[r2SCAN meta-GGA] ordered Sn0.5Si0.5O2 (Cmmm): unit cell volume (12 atoms) = 118.2 Å³
[r2SCAN meta-GGA] AgMg2InO4 (P-3m1): volume of the unit cell = 105.8 Å³, number of atoms in the cell = 8
[vdW-DF2] HfNb2WC4 (Cm): conventional cell volume (16 atoms) = 191.5 Å³, volume per atom = 11.97 Å³
[r2SCAN+U] HgCr2O7 (P21): volume of the unit cell = 349.2 Å³, number of formula units Z = 2